Simulation summary

- MnCrTiP3O12 (space group R3c), T/K = 300: r²SCAN+U a-axis lattice thermal conductivity 3.0 W m⁻¹ K⁻¹, b-direction phonon thermal conductivity k_ph 3.0 W m⁻¹ K⁻¹, lattice thermal conductivity κ_l in the c direction 2.9 W m⁻¹ K⁻¹
- alumina (space group P63/mmc), at 12 GPa: HSE06+BSE RI at 589 nm (incl. excitons) 1.766 [expt.: Al2O3 (sapphire, R-3c) at ambient pressure: refractive index 1.76 (visible)]